{"compound": "Dy3NiGaSe7", "space_group": "P63", "method": "r2SCAN", "Dy phonon band center [1/cm]": 93, "Ni phonon band center [1/cm]": 138, "Ga phonon band center [1/cm]": 186, "Se phonon band center [1/cm]": 144}
{"compound": "Zr2FePtSb2", "space_group": "I-42d", "method": "r2SCAN", "linear pressure coefficient of E_g [meV/GPa]": 7.0, "calculated V(dE_g/dV) [eV]": -1.02, "calculated rate of change of the minimum vertical gap with the natural logarithm of volume [eV]": -1.84, "incompressibility K [GPa]": 146}
{"compound": "a-Fe76Co8B16 (at.%)", "method": "r2SCAN", "remark": "a learned potential made the glass", "density [g cm⁻³]": 7.50}
{"compound": "ThGeS", "space_group": "I4/mmm", "method": "r2SCAN", "bulk modulus [GPa]": 105}
{"compound": "technetium tribromide", "space_group": "P6_3/mcm", "method": "r2SCAN+rVV10", "magnetic moment per atom [μB/atom]": 0.00}
{"compound": "Zn3Ta2O8", "space_group": "C2/c", "method": "r2SCAN", "optical permittivity ε_opt": 4.16, "ionic permittivity": 9.74, "n": 2.04, "optical anisotropy Δn": 0.071, "optical reflectivity at photon energies below E_g": 0.117, "electronic polarizability [Å³ per formula unit]": 19.5}
{"compound": "SrY2In2", "space_group": "P4/mbm", "method": "r2SCAN", "V/N [A^3/atom]": 30.1}
{"compound": "Zn6Sn", "space_group": "R-3m", "method": "MS0", "remark": "doubtful: it includes the strain energy of another functional's geometry", "heat of formation [eV atom⁻¹]": 0.12}